At the a model fitted to full electron-phonon transport (PBEsol, on bands fitted to HSE06's, with spin-orbit coupling) level, stibnite antimony(III) sulfide shows a maximum p-type power factor (direction-averaged, from a model fitted to full matrix elements) of 2.8 μW/(cm K²). According to a model fitted to full electron-phonon transport (PBEsol, on bands fitted to HSE06's, with spin-orbit coupling), trigonal Au₂GaAlO₄ (P-3m1) (carriers: holes) has a maximum p-type power factor (direction-averaged, from a model fitted to full matrix elements) of 60 μW/(cm K²).